First-principles data

* CuAsSe [Pnma]: r2SCAN energy above hull 0.0 meV/atom, cohesive energy 3.27 eV/atom, states at Fermi level 0.09 per eV per atom, unenhanced Sommerfeld coefficient 0.63 mJ/(mol K²), density 5.62 g/cm³ [experiment: CuAsSe (Pbcn): density = 5.5 g/cm³ (single crystal, measured density)]
* tetragonal AlIrTaTc [P4/nmm]: PBEsol+DMFT electronic heat capacity coefficient γ 2.120 mJ/(mol K²)
* BaPuPt2As2 [P-3m1]: r2SCAN energy above hull 0.0 meV/atom, cohesive energy 4.92 eV/atom, states at Fermi level 0.95 per eV per atom, unenhanced Sommerfeld coefficient 13.44 mJ/(mol K²), density 10.92 g/cm³, formation energy with spin-orbit coupling -1.167 eV/atom
* orthorhombic Ge3La2Mn [Pmm2]: r2SCAN energy above hull 68 meV/atom, cohesive energy 4.51 eV/atom, states at Fermi level 0.48 per eV per atom, unenhanced Sommerfeld coefficient 6.78 mJ/(mol K²), density 6.42 g/cm³